Simulation summary

hybrid DFT (HSE06) predicts that Na<sub>2</sub>Y<sub>2</sub>SnS<sub>6</sub> in C2/m has a calculated minimum direct band gap of 2.58 eV, a calculated E<sub>g</sub> (with SOC) of 2.33 eV and a calculated minimum direct band gap with spin-orbit coupling of 2.58 eV.